Calculations on BaAuNpO6 (C2) with r²SCAN shifted to the HSE06 gap yield a calculated onset above band gap of 0.13 eV, an onset of direct absorption at 10 per μm of 3.20 eV, a direct absorption at 589 nm of 0.00 per μm and an efficiency of an ideal solar cell 0.5 μm thick by direct absorption of 8.9 %.
With r2SCAN meta-GGA, we obtain for DyZn₂ (#74) (remark: without LO-TO splitting) a highest zone-center phonon of 204 cm⁻¹.
Calculations on a neutral native Ag interstitial (Agᵢ) in Ba₂PdAg₃Sb₄ (#115) (30-atom cell, chemical potentials of the pure elements) with r2SCAN meta-GGA yield a formation energy of 0.9 eV.
With HSE06 hybrid DFT, we obtain for NiTi₂O₅ (#63) a calculated band gap of 3.3 eV.